Computed values

[r2SCAN+rVV10] ULaSr₂S₆ (space group P2₁/c): CBM effective mass = 7.10 mₑ
[r2SCAN meta-GGA] Ni₂ZrSi₂ (space group I4/mmm), neutral missing Si atom, silicon-rich environment: formation enthalpy = 3.00 eV
[HSE06+D3(BJ)] ThSe₂Cl₂ (space group C2/m): lowest optical phonon frequency at Γ (imaginary shown as negative) = 37.14 cm^-1
[r2SCAN with spin–orbit coupling] Ag₃PSe₄ (space group I-42m) (remark: The undoped crystal's own electrons and holes change the coefficient by 10 μV/K or more up to 10¹⁸ per cm³ at 600 K and up to 10¹⁹ at 900 K, and the second set's often at heavier doping and lower temperature too. Those values, of which some even have their sign reversed, hang on the gap, and on giving electrons and holes the same relaxation time. r2SCAN usually makes a gap too narrow. HSE06 gives these bands a gap of 1.29 eV): Seebeck coefficient α at 600 K without doping = -356 μV/K, Seebeck coefficient α at 900 K without doping = -230 μV/K
[r2SCAN+rVV10] C₆H₆CdCl₂N₄ (space group P2₁/c): slope of Eg versus pressure = -32.9 meV/GPa, calculated slope of Eg versus the natural logarithm of volume = 0.61 eV, calculated hydrostatic deformation potential of the lowest direct gap (dE/d ln V) = 0.62 eV, bulk modulus = 18.4 GPa
[r2SCAN meta-GGA] Sc3MnRu4 (space group P4/mmm): magnetization M = 0.00 μ_B/atom
[r2SCAN+rVV10 with HSE06 band edges] ScTbRb₂Te₄ (space group P2/m), missing Te atom, Wyck. 2n, x/a = 0.28, y/b = 0.5, z/c = 0.31 (remark: further charges may be stable): unpaired-spin count for q = +2 = 0.00, unpaired-spin count for q = +1 = 1
[r2SCAN meta-GGA] (111)-oriented Zr₁₆O₇N₁₇ surface (space group P1): surface energy γ = 1.34 J/m²
[r2SCAN+rVV10] CrBi₂Tl₃Te₆ (space group C2/m): spontaneous magnetization = 0.090 T, spin polarisation at the Fermi level = 50 %
[r2SCAN meta-GGA] In7Ga2Sn2 (space group C2/m) (remark: elastically unstable): elastic stiffness C46 = -4.0 GPa
[r2SCAN meta-GGA] GaPtCoMn (space group F-43m): Mn 3d PDOS at EF (states/eV/Mn atom) = 0.25, Co 3d PDOS at EF (states/eV/Co atom) = 0.25, Pt 5d PDOS at EF (states/eV/Pt atom) = 0.14, Ga 4s PDOS at EF (states/eV/Ga atom) = 0.033, Ga 4p PDOS at EF (states/eV/Ga atom) = 0.19
[r2SCAN meta-GGA] VTi₃GaSe₈ (space group R3m): elastic stiffness C11 = 114 GPa, elastic stiffness C12 = 37.8 GPa, elastic stiffness C13 = 28.7 GPa, elastic stiffness C33 = 102 GPa, elastic stiffness C44 = 30.7 GPa, elastic stiffness C14 = 5.5 GPa